SrZnNi(PO4)2 (space group P-1) was studied in HSE06 hybrid DFT, where its computed minimum direct band gap equals 5.48 eV. Sc/InGaAs₂(110) was studied in r2SCAN meta-GGA, where its energy per unit interface area equals -3.02 J/m². CoAuSn4 (space group P4/mmm) was studied in r2SCAN meta-GGA, where its unscreened plasma energy of the conduction electrons equals 5.07 eV, its lowest volume plasmon energy Ep equals 14.24 eV, its negative of the ratio of the real to the imaginary part of the permittivity at 633 nm equals 0.02, its opaque-surface solar absorptance α_sol equals 36 %, its visible light transmittance of a 10 nm film equals 14 % and its hyperbolic bandwidth equals 0.00 eV. RuAsTe (space group P2₁/c, no. 14) (at T = 300 K) was studied in r2SCAN meta-GGA, where its wavenumber below which vibrational modes carry 50% of the heat current equals 78 cm⁻¹ and its wavenumber below which vibrational modes carry 90% of the heat current equals 162 cm⁻¹. holmium nickel oxide (space group Pnma, no. 62) was studied in r²SCAN+DMFT at 600 K, paramagnetic (remark: 4f moments left out; 4f levels left out), where its instantaneous local moment (DFT+DMFT) equals 1.36 μB, its DMFT persistent local moment equals 0.63 μB and its paramagnetic DMFT band gap equals 0.0 eV. CsLiBi₂Se₄ (space group Cmcm, no. 63) was studied in r²SCAN+rVV10, where its energy above the ground-state hull equals 21 meV per atom, its E_coh equals 3.15 eV atom⁻¹, its D_calc equals 6.21 g/cm³ and its E_form (SOC) equals -0.792 eV atom⁻¹. Within r²SCAN+rVV10, R3̄c TeO₃(101̄1)/P2/c NiWO₄(010) is found to have a shortest nearest-neighbour distance across the interface of 1.89 Å and an interface dipole Δ of 1.93 eV. Within r2SCAN meta-GGA, Nb₃VMn₈ (space group P1, no. 1) is found to have an unscreened plasma frequency of 1.35 eV, an rms electron group velocity at EF of 1.10 ×10⁵ m/s, a ρ0 × λ of 32.8 ×10⁻¹⁶ Ω m², a min. plasma freq. of 1.10 eV, a maximum plasma frequency of 1.49 eV and a ρ × λ (best axis) of 26.8 ×10⁻¹⁶ Ω m².